Calculated properties

formula & symmetry & system & method & remark & result \\
\hline
Ta2CoNi3 & R-3m & - & SevenNet-l3i5 (machine-learned potential) & doubtful: the cell and its end members may not have kept one structure & energy of mixing ΔE_mix (reference states: TaCo2 and TaNi2, both in space group Fd-3m) -6.215 meV atom⁻¹ \\
ordered Sc0.375In0.375Ga0.25N & C2/m & substitutional P on the N site (site 5 of 5), 1 in 24 & r²SCAN & - & calculated largest energy gap near the Fermi level 1.100 eV; calculated energy gap between occupied and unoccupied states 1.100 eV \\
Cu0.333Ag2.667PSe4 & Pmn21 & chemically disordered alloy & HSE06 & - & Ec(k ≈ (0, 0, 0.37)) − E_VBM 1.87 eV \\
Bi16Ge2Si10O49 & P1 & - & HSE06 & - & net magnetization 0.00 μB/atom \\
Zr3S3Se2Te & P3m1 & +1.6% biaxial strain in the (0001) plane & PBEsol & - & density of electronic states g(E) within roughly 0.2 eV on either side of the Fermi level 0.209 states/eV per atom \\
AgBiS2 & R-3m & - & r2SCAN shifted to the HSE06 gap with spin–orbit coupling & - & calculated absorption onset relative to the band gap 0.69 eV; lowest photon energy with direct absorption coefficient α_dir ≥ 10 μm⁻¹ 1.64 eV; direct absorption coefficient at 589 nm 34 per μm; photovoltaic efficiency limit of a 0.5 μm film from direct optical transitions 12.5 % \\
BaP2O6 & P21/c & at 600 K & r²SCAN & - & frequency below which phonons contribute 50% of κL 70 cm⁻¹ \\
La2Au6Zn & P-3m1 & - & r²SCAN & - & per-atom electron population of the occupied La(5d) states 2.2; centre of gravity of the occupied La 5d states with respect to the Fermi energy -3.15 eV; per-atom electron population of the occupied La(4f) states 0.2; centre of gravity of the occupied La 4f states with respect to the Fermi energy -2.63 eV; per-atom electron population of the occupied Au(5d) states 9.7; centre of gravity of the occupied Au 5d states with respect to the Fermi energy -4.60 eV \\
Ca3Cu4Zn2 & C2/m & - & r²SCAN & - & Cu–Zn nearest-neighbor distance 2.46 angstrom; Ca–Cu nearest-neighbor distance 2.86 angstrom \\
ordered Sc0.125Al0.875N & Cm & Al-on-Sc antisite & DD-RSH-CAM & - & no-phonon line energy for electron trapping by the defect in charge state +1 5.74 eV; lattice reorganization energy λ (e⁻ capture, initial q = +1) 0.90 eV; mean energy of the phonons coupled to electron capture by a center of charge +1 73 meV; Huang–Rhys factor (lower bound) for electron capture in the +1 charge state 12.3; classical nonradiative multiphonon (NMP) barrier for electron capture in charge state +1 6.55 eV; luminescence band maximum for radiative capture of an electron by the defect with charge +1 4.84 eV \\
Gd(NO3)3·6H2O & P-1 & - & r2SCAN+rVV10 shifted to the HSE06 gap & - & long-wavelength limit of the optical refractive index n∞ 1.58; clamped-ion dielectric permittivity ε(∞) 2.50; refractive index at 589 nm 1.60; long-wavelength birefringence 0.119; birefringence at 589 nm 0.126; Abbe number 47 \\
Nb2Ru3Ir3 & Pmmm & 99Ru Mössbauer spectrum & r²SCAN & - & average isomer shift relative to Ru metal -0.05 mm/s \\
Sc2AlCrS6 & R3 & - & r²SCAN & - & Curie point 11 K; mean-field ordering temperature 16 K; Weiss temperature θW 16 K; bandwidth of the spin-wave dispersion 6.4 meV; magnon stiffness 13 meV Å²; exchange stiffness 0.08 pJ/m \\
Co3Si (0 0 1) surface & Cmcm & 3.6 Å film & HSE06 & doubtful: it includes the strain energy of another functional's geometry & surface energy per unit area 1.32 J/m2 \\
Cs2Sb2TeSe3 & P1 & - & LDA & doubtful & orientationally averaged effective hole mass (harmonic average) 2.367 m0 \\
ordered Ge1.5Si0.5Te3 & P1 & - & r2SCAN+rVV10 & - & mass per unit volume 4.96 g/cc; ΔE vs. competing phases 2 meV atom⁻¹; cohesive energy (E_coh) 3.27 eV per atom \\